- K3(SeO4)F in I4/mcm: r2SCAN with HSE06 band edges (remark: only lower bounds) n-type doping limit below the CBM 0.69 eV